CrMo₄Nb (P4/mmm, #123) was studied in DFT (r2SCAN), where its plasma energy equals 5.80 eV, its root mean square (RMS) electron velocity on the Fermi surface equals 6.76 ×10⁵ m/s, its resistivity–mean free path product (ρλ) equals 11.0 ×10⁻¹⁶ Ω m², its lowest Drude plasma frequency equals 5.27 eV, its Drude plasma energy (maximum over directions) equals 6.04 eV and its ρ × λ (best axis) equals 10.4 ×10⁻¹⁶ Ω m².